First-principles data

Compound & Symmetry & Case & Method & Remark & Result \\
\hline
Au2InTe3 & Cc, No. 9 & at T = 300 K & r2SCAN+rVV10 & - & median mean free path (MFP) of heat-conducting phonons 54 nm; median group velocity vg of the heat carriers 1.3 km s⁻¹; median τph (heat carriers) 40 ps \\
Ga2CS & I-42d & -1.2% biaxial strain in the (100) plane & PBEsol+D3(BJ) & - & average volume per atom 15 Å³/atom \\
BaZnOS & Cmcm & - & vdW-DF3-opt2 & - & formation energy per atom -2.0 eV per atom \\
CuHoS2 & Pnma, No. 62 & - & r2SCAN meta-GGA & - & minimum Cu–S interatomic distance 2.29 Å; minimum Ho–S interatomic distance 2.64 Å \\
CdNa2S4Sn & I-4, No. 82 & - & DFT (PBEsol) & - & formation energy per atom -0.8 eV per atom \\
cassiterite (O2Sn) & - & V_Sn-V_O complex & r2SCAN meta-GGA & v_O–v_Sn can rearrange into a lower defect; v_Sn can rearrange into a lower defect & pairing energy for V_O^+2 + V_Sn^-3 ⇌ (V_O–V_Sn)^-1 (> 0 is attractive) 4.21 eV; pairing energy for V_O^+1 + V_Sn^-3 ⇌ (V_O–V_Sn)^-2 (> 0 is attractive) 4.54 eV \\
AlCaPt2Ti & I-4m2, No. 119 & - & MACE-MPA-0 (machine-learned potential) & - & wavenumber of the lowest-lying optical phonon at the Brillouin zone centre (negative if imaginary) 90.13 cm⁻¹ \\
HfZrS2Se2 & C2/m & sheet, 1 layer & r2SCAN+D3(BJ) & - & conduction band minimum below the vacuum level 5.1 eV \\